DFT results

At the r2SCAN meta-GGA level, MgZr3Co4 [R-3m] shows a ρλ along the worst axis of 17.4 ×10⁻¹⁶ Ω m² and a transport spin polarisation of 52 %.
According to r2SCAN+U+rVV10, CuRuO4 [I41/a] has a ρλ along the worst axis of 38.6 ×10⁻¹⁶ Ω m².
At the r2SCAN meta-GGA level, VMoCr2 [P4/mmm] shows a ρλ along the worst axis of 9.45 ×10⁻¹⁶ Ω m² and a transport spin polarisation of -24 %.
At the r2SCAN meta-GGA level, Mg6Pd2Bi [Immm] shows a ρλ along the worst axis of 24.2 ×10⁻¹⁶ Ω m².
At the r2SCAN meta-GGA level, HfAuZn2 [P4/mmm] shows a ρλ along the worst axis of 15.1 ×10⁻¹⁶ Ω m².
At the r2SCAN meta-GGA level, TaNbMo6 [P4/mmm] shows a ρλ along the worst axis of 8.36 ×10⁻¹⁶ Ω m².
According to r2SCAN meta-GGA, Mg6AgGa3 [P21/m] has a ρλ along the worst axis of 21.3 ×10⁻¹⁶ Ω m².
According to r2SCAN meta-GGA, SrAu6Si [R-3m] has a ρλ along the worst axis of 22.3 ×10⁻¹⁶ Ω m².